DFT results

MnP-type PdSi [Pnma] was studied in SevenNet-l3i5 (machine-learned potential), where its cell volume V (8 atoms) equals 121.1 Å³.
Li₃NiIr₅Zn [Amm2, #38] was studied in DFT (r2SCAN), where its volume of the unit cell equals 261.2 Å³ and its number of formula units Z equals 2.
Within DFT (PBE), In₂PAs [P3m1, #156] is found to have a unit-cell volume of 112.0 Å³ and a number of atoms in the cell of 4.
Within DFT (PBEsol), Y2SiO5 [P21/c] is found to have a conventional cell volume (Z = 4) of 395.2 Å³.
NiAs-type aluminium arsenide [P6₃/mmc, #194] was studied in M06-SX, where its unit cell volume equals 70.55 Å³ and its number of formula units Z equals 2.
BaSi4O9 [P-6c2] was studied in hybrid DFT (HSE06), where its volume of the unit cell (28 atoms) equals 344.1 Å³.
MgZn₂O₃ [P3m1, #156] was studied in SevenNet-0 (machine-learned potential), where its unit cell volume (Z = 1) equals 74.23 Å³.
Within DFT (r2SCAN), LiFeCo₂ [P4/mmm, #123] is found to have a unit cell volume of 44.32 Å³ and a number of atoms in the cell of 4.
Within DFT (r2SCAN), Cu₂ZnCdV₂O₈ [C2/m, #12] is found to have a volume of the unit cell (28 atoms) of 326.8 Å³.
GaAl₃As₄ [P3m1, #156] was studied in DFT (PBEsol), where its unit-cell volume (8 atoms) equals 183.0 Å³.
LaHfSbO5 [P2] was studied in r²SCAN+rVV10, where its volume of the unit cell equals 945.9 Å³, its number of formula units Z equals 8 and its volume per atom equals 14.78 Å³.
Within hybrid DFT (HSE06), BaCu3 [R-3m] is found to have a cell volume V (hexagonal axes, 12 atoms) of 267.9 Å³.
C15 HfW2 [Fd-3m] was studied in DFT (PBEsol), where its cell volume V equals 429.1 Å³ and its number of formula units Z equals 8.
Within r²SCAN+rVV10, NbCuAu3As3 [C2/m] is found to have a unit cell volume of 556.2 Å³ and a number of atoms in the cell of 32.
Within DFT (r2SCAN), Li₄FeSb₂ [P4₁22, #91] is found to have a unit-cell volume of 530.9 Å³ and a number of atoms in the cell of 28.
Within DFT (r2SCAN), Ti₃Sn [I4/mmm, #139] is found to have a unit cell volume of 145.4 Å³ and a number of formula units Z of 2.
Bi₂Be₃S₆ [I4̄3m, #217] was studied in r²SCAN+rVV10, where its unit cell volume (Z = 4) equals 953.9 Å³.
Within rigid-ion Morse (force field), Sc2SnSiO7 [Cm] (remark: doubtful: it relaxed to a cell whose proportions differ from the given one's by over 8%) is found to have a unit cell volume (Z = 2) of 295.9 Å³.
Within DFT (r2SCAN), L12 Ag₃In is found to have a conventional cell volume of 73.31 Å³ and a number of formula units Z of 1.
Within DFT (r2SCAN), Pd₅Cu₂Ag [I4/mmm, #139] is found to have a cell volume V (16 atoms) of 230.2 Å³.
CaSiP₂ [I4̄2d, #122] was studied in HSEsol, where its volume of the conventional unit cell (Z = 4) equals 337.4 Å³ and its volume per atom equals 21.09 Å³.
Au₃AgBi₂In₂ [Cm, #8] was studied in DFT (PBEsol), where its cell volume V equals 730.6 Å³ and its number of atoms in the cell equals 32.
Ge₂SiC [P4̄m2, #115] was studied in GFN1-xTB (tight binding), where its unit cell volume equals 71.82 Å³ and its number of atoms in the cell equals 4.
PbAl₂ZrO₆ [R32, #155] was studied in DFT (r2SCAN), where its unit cell volume (hexagonal axes, Z = 3) equals 313.6 Å³.